Simulation summary

triclinic magnesium zinc cadmium selenide Mg2Zn3CdSe6 (P1, No. 1) by PET-OMat-S (machine-learned potential) -> unit-cell volume 308.6 Å³, number of atoms in the cell 12
brookite TiO2 (Pbca) by PBE -> unit cell volume 264.1 Å³, number of formula units Z 8
hexagonal TaNiGa intermetallic (P-62m, No. 189) by SevenNet-l3i5 (machine-learned potential) (remark: doubtful: it relaxed to a cell whose proportions differ from the given one's by over 8%) -> unit cell volume 129.3 Å³, number of formula units Z 3, volume per atom 14.36 Å³
rhombohedral cesium rubidium iodide CsRbI (R3m, No. 160) by vdW-DF-cx -> cell volume (hexagonal axes, Z = 3) 624.8 Å³
tetragonal NbZn2In intermetallic (P4/mmm, No. 123) by optB88-vdW -> cell volume V (4 atoms) 67.91 Å³
Sr2Nb2O7 (Cmcm) by r2SCANh -> unit cell volume (Z = 4) 611.2 Å³
CrAg3S4 (P-43m) by PET-OMat-S (machine-learned potential) -> unit cell volume 221.6 Å³, number of formula units Z 1
hexagonal hafnium monocarbide (HfC) (P63mc, No. 186) by PW91 -> conventional cell volume 119.0 Å³, number of atoms in the cell 8
rhombohedral lead magnesium tungstate (Pb2MgWO6) (R3, No. 146) by r2SCAN -> unit-cell volume (hexagonal axes, 30 atoms) 383.7 Å³
orthorhombic Fe5Ir intermetallic (Amm2, No. 38) by PBEsol (remark: doubtful) -> volume of the conventional unit cell (Z = 2) 129.3 Å³, volume per atom 10.77 Å³
rhombohedral Rb3K3Te2SSe3 (R3, No. 146) by PBEsol -> unit cell volume (hexagonal axes, 36 atoms) 1349 Å³
tetragonal ruthenium tungsten oxide RuWO5 (I4mm, No. 107) by r2SCAN (remark: doubtful) -> volume of the unit cell 237.1 Å³, number of formula units Z 2
Pb3STe2 (P-3m1) by HSE06 -> volume of the unit cell (Z = 1) 190.2 Å³
Mg2Zr2Zn (I4/mmm) by PET-MAD-S 1.6 (machine-learned potential) -> cell volume V 207.0 Å³, number of atoms in the cell 10
monoclinic potassium indium sulfide KInS2 (C2/c, No. 15) by r2SCAN+D4 -> volume of the conventional unit cell 1790 Å³, number of formula units Z 16
monoclinic Cd4GeSiO8 (P2/m, No. 10) by PBEsol -> unit-cell volume (14 atoms) 157.0 Å³, volume per atom 11.21 Å³